At the hybrid DFT (HSE06) level, C15H17N5S2 (P-1) shows a calculated minimum direct energy gap of 2.96 eV and a calculated fundamental gap including spin–orbit effects of 2.93 eV. According to hybrid DFT (HSE06), SnMgSe2 (No. 166) has a calculated minimum direct energy gap of 0.93 eV, a calculated fundamental gap including spin–orbit effects of 0.74 eV and a calculated smallest same-k valence-to-conduction gap with SOC of 0.89 eV. According to hybrid DFT (HSE06), TiAc2P2N6 (No. 166) has a calculated minimum direct energy gap of 2.30 eV, a calculated fundamental gap including spin–orbit effects of 2.11 eV and a calculated smallest same-k valence-to-conduction gap with SOC of 2.30 eV. At the DFT (r2SCAN) level, TcTl2Cl2F4 (No. 12) shows a calculated minimum direct energy gap of 2.28 eV and a calculated fundamental gap including spin–orbit effects of 2.19 eV. At the optB86b-vdW level, TlOCl (thallium oxychloride) (No. 59) shows a calculated minimum direct energy gap of 0.94 eV. At the hybrid DFT (HSE06) level, SnCrLi2F6 (No. 1) shows a calculated minimum direct energy gap of 4.02 eV and a calculated fundamental gap including spin–orbit effects of 4.00 eV. According to hybrid DFT (HSE06), GdSb2O4I (No. 123) has a calculated minimum direct energy gap of 1.98 eV and a calculated fundamental gap including spin–orbit effects of 1.24 eV. According to GW (G0W0 from r²SCAN), Li2O (lithium oxide) (No. 62) has a calculated minimum direct energy gap of 9.06 eV, a Z_VBM of 0.80 and a Z_CBM of 0.85. At the r²SCAN+rVV10 level, C6H4AgN3O3 (No. 2) shows a calculated minimum direct energy gap of 2.19 eV. According to HSE06 with spin-orbit coupling, Bi2Mg2Ca (No. 164) (geometry optimized at the r²SCAN+rVV10 level) has a calculated minimum direct energy gap of 0.51 eV. According to r²SCAN+U+rVV10, VF4 (vanadium tetrafluoride) (No. 15) has a calculated minimum direct energy gap of 1.29 eV. At the hybrid DFT (HSE06) level, Na2HAt (No. 129) shows a calculated minimum direct energy gap of 3.97 eV, a calculated fundamental gap including spin–orbit effects of 3.31 eV and a calculated smallest same-k valence-to-conduction gap with SOC of 3.31 eV. At the hybrid DFT (HSE06) level, Fe2(SeO4)3 (iron(III) selenate) (No. 148) shows a calculated minimum direct energy gap of 4.00 eV. According to hybrid DFT (HSE06), TlSbSeS (P-1) has a calculated minimum direct energy gap of 1.43 eV, a calculated fundamental gap including spin–orbit effects of 1.18 eV and a calculated smallest same-k valence-to-conduction gap with SOC of 1.39 eV. At the hybrid DFT (HSE06) level, Cs3Rb2KH6 (C2/m) shows a calculated minimum direct energy gap of 3.48 eV and a calculated fundamental gap including spin–orbit effects of 3.43 eV. According to hybrid DFT (HSE06), C12H19N3O4 (Pc) has a calculated minimum direct energy gap of 2.88 eV and a calculated fundamental gap including spin–orbit effects of 2.80 eV. At the hybrid DFT (HSE06) level, BHSe (No. 12) shows a calculated minimum direct energy gap of 3.30 eV and a calculated fundamental gap including spin–orbit effects of 3.22 eV. At the hybrid DFT (HSE06) level, NiAg2SrF6 (No. 14) shows a calculated minimum direct energy gap of 4.01 eV. According to hybrid DFT (HSE06), AlY2TeSeBr3Cl2 (No. 2) has a calculated minimum direct energy gap of 3.66 eV. According to hybrid DFT (HSE06), Cu4O9As2 (No. 62) has a calculated minimum direct energy gap of 3.49 eV. At the hybrid DFT (HSE06) level, SnBe2SiAs4 (No. 82) shows a calculated minimum direct energy gap of 1.68 eV. According to hybrid DFT (HSE06), NbPrNaKO5 (No. 129) (remark: 4f levels left out) has a calculated minimum direct energy gap of 4.81 eV. At the hybrid DFT (HSE06) level, SnBiAgTe3 (No. 11) shows a calculated minimum direct energy gap of 1.15 eV, a calculated fundamental gap including spin–orbit effects of 0.56 eV and a calculated smallest same-k valence-to-conduction gap with SOC of 0.78 eV. According to r²SCAN+rVV10, ThInCsBr6 (No. 163) has a calculated minimum direct energy gap of 3.13 eV and a calculated fundamental gap including spin–orbit effects of 3.11 eV.